DFT results

Rh2InSn intermetallic (I4/mmm, no. 139) | r2SCAN | shear modulus 45.4 GPa | E 125 GPa | ν 0.37 | theoretical density 10.9 g/cm³ | modulus of hydrostatic compression 165 GPa | A^U 0.64
indium vanadium fluoride (In3VF6) (Pnnm, no. 58) | r2SCAN+U | μ_V 1.53 μB
Fe4Pt6CoNi (P4/mmm), at 6 GPa | HSE06 | net spin moment 1.52 μB per atom
CuH10As4O16 (P-1, no. 2) | r2SCAN+rVV10 | net spin moment 0.00 μB per atom
titanium vanadium oxide (TiVO4) (Pmn21, no. 31) | r2SCAN+U | absolute value of eQV_zz/h at the vanadium nucleus 7.88 MHz | highest V NQR frequency 1.69 MHz
CuAu-ordered copper indium sulfide (P-4m2, no. 115), neutral missing copper atom (VCu), copper-rich environment | r2SCAN | unrelaxed defect formation energy 0.77 eV
La2NiAu3Ga4 intermetallic (P-4m2, no. 115) | r2SCAN | ratio of absorption cross-section to particle volume for a small sphere suspended in water at wavelengths of 400 to 700 nm 22 μm²/μm³ | ratio of absorption cross-section to particle volume for a small sphere suspended in water at wavelengths of 700 to 1350 nm 6.2 μm²/μm³
ScPdSn intermetallic (F-43m, no. 216) | PET-OMAD-S (machine-learned potential) (remark: without LO-TO splitting) | highest Γ-point phonon frequency 198 cm⁻¹